Simulation summary

Within r2SCAN+U, VSb(PO4)2 in No. 11 (evaluated at temperature T = 600 K) is found to have a frequency below which heat is carried (50%) of 58 cm-1 and a frequency below which heat is carried (90%) of 308 cm-1.